{"compound": "Nd2BiO2", "space_group": "I4/mmm", "method": "DFT (r2SCAN)", "lightness in the CIE L*a*b* color space": 53, "a* value": 45, "b* (CIELAB color)": 7, "C*_ab": 46}
{"compound": "Mg8Rh2Ir", "space_group": "C2/m", "method": "DFT (r2SCAN)", "lightness in the CIE L*a*b* color space": 77, "a* value": 2, "b* (CIELAB color)": 3, "C*_ab": 4}